{"formula": "NaInUCl₆", "sg": "#163", "xc": "r2SCAN+U shifted to the HSE06 gap", "RI at 589 nm (polarization ⊥ c)": 1.81, "refractive index n_c at 589 nm": 1.82}
{"formula": "antiferroelectric lead zirconate", "case": "substitutional tin impurity at the oxygen site", "xc": "r2SCAN, against HSE06's band edges", "defect PL peak position [eV]": 1.74, "classical barrier for nonradiative carrier capture [eV]": 0.87}
{"formula": "La₃ZrAs₄", "sg": "#65", "xc": "r2SCAN+rVV10", "mean Bader atomic volume of lanthanum [Å³]": 22.4, "mean Bader atomic volume of zirconium [Å³]": 16.0, "mean Bader atomic volume of arsenic [Å³]": 32.4}
{"formula": "MgAg₈Sn₂", "sg": "#12", "xc": "r2SCAN meta-GGA", "bare Drude plasma energy [eV]": 5.93, "unscreened plasma energy (minimum over polarisation directions) [eV]": 5.57, "energy of the lowest-lying plasmon [eV]": 9.00, "−ε_1/ε_2 at 633 nm": 0.98, "fraction of incident sunlight absorbed by an opaque specimen [%]": 23, "luminous transmittance of a 10 nm thick film [%]": 22}